DFT (r2SCAN) gives LiMn2Te2I (Cmc21) a cell volume V (24 atoms) of 776.4 Å³ and a volume per atom of 32.35 Å³.

r2SCAN+U predicts that InTi2RuO5 (P-1) has a unit cell volume of 870.5 Å³ and a number of formula units Z of 8.

DFT-PBEsol gives YSi3 (I4/mmm) a unit cell volume of 548.4 Å³, a number of atoms in the cell of 32 and a volume per atom of 17.14 Å³.

r2SCAN+U predicts that NbVO5 (Cc) has a unit cell volume of 403.5 Å³ and a number of formula units Z of 4.

DFT (LDA) gives Cd4Se3S (Pm-3m) a cell volume V of 170.5 Å³ and a number of formula units Z of 1.

EAM (force field) predicts that WPt3 (Pmmn) has a unit cell volume of 128.3 Å³, a number of atoms in the cell of 8 and a volume per atom of 16.04 Å³.

hybrid DFT (HSE06) predicts that In4Ga2O9 (C2/m) has a cell volume V (Z = 4) of 772.8 Å³.

DFT-PBEsol gives Na3Ag3As2 (R-3m) a unit cell volume (hexagonal axes) of 543.1 Å³, a number of formula units Z of 3 and a volume per atom of 22.63 Å³.

PET-MAD-S 1.6 (machine-learned potential) gives Y3Te2Se (I4/mmm) a unit cell volume of 331.9 Å³, a number of formula units Z of 2 and a volume per atom of 27.66 Å³.

SOGGA11 gives Ga3AlNSb3 (Pm) a unit cell volume of 185.1 Å³, a number of atoms in the cell of 8 and a volume per atom of 23.14 Å³.

DFT (r2SCAN) predicts that MgZr2Sn (P4/mmm) has a volume of the conventional unit cell of 87.00 Å³, a number of atoms in the cell of 4 and a volume per atom of 21.75 Å³.

HSEsol gives cubic perovskite TlMnCl3 (Pm-3m) a cell volume of 122.2 Å³ and a number of atoms in the cell of 5.

DFT-PBE gives KAsF6 (R-3) (remark: doubtful) a volume of the unit cell (hexagonal axes, 24 atoms) of 434.4 Å³ and a volume per atom of 18.10 Å³.

DFT (r2SCAN) predicts that Sc4O5 (I4/m) has a volume of the unit cell of 209.2 Å³ and a number of formula units Z of 2.

r2SCANh predicts that Ba2FeNbO6 (Fm-3m) has a cell volume (40 atoms) of 530.0 Å³.

hybrid DFT (HSE06) predicts that HfSeH2 (Pmn21) has a unit cell volume of 95.27 Å³ and a number of atoms in the cell of 8.